Task: estimate the PBEsol+DMFT result for Rh2O3(II)-type Fe2O3 in Pbcn.
Answer: maximum dynamically screened moment of a d shell in the paramagnetic state 4.720 μ_B and largest equal-time local magnetic moment of any d shell 4.745 μ_B

Q: What does hybrid DFT (HSE06) give for BeMg₃Se₂Te₂ in Pmm2, No. 25 (remark: without LO-TO splitting)?
A: The highest-frequency Γ mode without LO–TO splitting is 463 cm-1.

Q: What does r2SCAN+U+rVV10 give for CsTlFe₂Cl₈ in C2/m, No. 12?
A: The V_zz(Cs) is -7.74 ×10²¹ V/m², the asymmetry parameter of the electric field gradient at Cs is 0.76, the magnitude of the Cs quadrupole coupling constant is 0.642 MHz, the highest Cs NQR frequency is 0.129 MHz, the V_zz(Tl) is -9.93 ×10²¹ V/m² and the asymmetry parameter of the electric field gradient at Tl is 0.43.

Q: What does DFT (r2SCAN) give for Y₆Au₂Al in Immm, No. 71?
A: The Y 4d PDOS at E_F (states/eV/Y atom) is 1.06, the Au 5d PDOS at E_F (states/eV/Au atom) is 0.099 and the Al 3p PDOS at E_F (states/eV/Al atom) is 0.40.

Q: What does DFT (r2SCAN) give for Pt₂GaCrO₈ in Cmmm, No. 65?
A: The DOS at the Fermi level (SOC included) is 0.31 per eV per atom.

Q: What does DFT (r2SCAN) give for Zr3NiO in Cmcm?
A: The superconducting energy gap is 0.44 meV, the relative width of the superconducting gap distribution is 60 %, the London magnetic penetration depth is 77 nm, the coherence length is 95 nm, the γ (with electron-phonon mass enhancement) is 12 mJ/(K² mol of formula units) and the sum of the spin-up and spin-down DOS at the Fermi energy is 0.62 per eV per atom.

Q: What does DFT (r2SCAN) give for CsRbCd2P2 in P-3m1?
A: The electron effective mass is 0.08 m0.

Task: estimate the DFT (r2SCAN) result for chalcopyrite CuInS2 in I-42d.
Answer: Fröhlich α (electrons) 0.148, electron polaron binding energy E_p 5.2 meV, conduction-band polaron mass 0.084 m0, Fröhlich polaron coupling constant for holes 0.483, stabilisation energy of the hole polaron 17 meV and average LO phonon energy 35 meV

Q: What does HSE06 + spin-orbit coupling give for Sn₃As₂Te₂S₄ in R3̄m, No. 166?
A: The intrinsic carrier concentration n_i at T = 300 K is 2e+17 per cm³, the intrinsic carrier concentration n_i at T = 600 K is 3.6e+18 per cm³ and the intrinsic carrier concentration n_i at T = 900 K is 1.5e+19 per cm³.

Q: What does hybrid DFT (HSE06) give for ordered Rb₀.₅Na₀.₅CuO₂ in Pnma, No. 62?
A: The calculated E_gap is 2.77 eV.

Q: What does r2SCAN+D3, with HSE06's ε∞ give for CdCl2-type NiCl2 in R-3m?
A: The static dielectric constant is 5.2.

Q: What does DFT (r2SCAN) give for AuLi in P213?
A: The electron-phonon resistivity at 300 K is 18.8 μΩ-cm.